r²SCAN predicts that Ti₂RuMoC₄ (space group P2/m) has a mean distance from the Ru site to its 6 nearest neighbours of 2.166 Å.